Simulation summary

- ZrPtSe$_2$Te$_2$ [Pm]: PBE+D3(BJ) conventional cell volume 143.7 Å³, number of formula units Z 1
- Heusler Mn2VAl [Fm-3m]: B3LYP cell volume V 240.6 Å³, number of atoms in the cell 16, volume per atom 15.04 Å³
- rock-salt GeTe [Fm-3m]: DFT (LDA) unit cell volume (Z = 4) 199.7 Å³
- Cs3Sb2I9 [P-3m1]: HSEsol cell volume 628.6 Å³, number of atoms in the cell 14
- NaBiV$_2$O$_6$ [I4mm]: DFT-PBEsol cell volume (Z = 2) 250.8 Å³
- CaAuZn$_2$ [R3m]: mBEEF conventional cell volume (hexagonal axes) 260.9 Å³, number of atoms in the cell 12
- C54-TiSi$_2$: DFT-PBEsol volume of the conventional unit cell (Z = 8) 331.0 Å³
- GeTe2 [P42/mnm]: DFT-PBE unit cell volume 188.7 Å³, number of formula units Z 2, volume per atom 31.46 Å³
- MgZrO$_3$ [P4mm]: MACE-MPA-0+D3(BJ) (machine-learned potential) unit cell volume 73.11 Å³, number of formula units Z 1, volume per atom 14.62 Å³
- LaCu$_4$In [F$\bar{4}$3m]: DFT (r2SCAN) volume of the conventional unit cell (24 atoms) 399.1 Å³
- MgGa$_2$Se$_4$ [R$\bar{3}$m]: r²SCAN+rVV10 cell volume V (hexagonal axes, Z = 3) 504.2 Å³
- Ru$_5$NiIr$_5$Co [Imm2]: DFT (r2SCAN) volume of the unit cell 322.9 Å³, number of formula units Z 2
- TiNbSi2 [R-3m]: LAK cell volume (hexagonal axes, Z = 3) 204.0 Å³
- Cu$_2$Hg$_2$In$_2$Te$_3$S$_3$ [P1]: MACE-MPA-0 (machine-learned potential) unit cell volume 339.7 Å³, number of atoms in the cell 12, volume per atom 28.31 Å³
- YVB$_4$ [Pbam]: r²SCAN+rVV10 unit cell volume (24 atoms) 238.8 Å³
- YMg2Ga2 [I4/mmm]: DFT (r2SCAN) volume of the unit cell (Z = 2) 211.5 Å³, volume per atom 21.15 Å³